We ran PBEsol on Sc2SnSb (space group R-3m) and found that its volume of the unit cell (hexagonal axes) is 293.3 Å³ and its number of atoms in the cell is 12. When zinc-blende tantalum monocarbide is calculated with r2SCAN, the volume of the unit cell is 111.5 Å³ and the number of formula units Z is 4.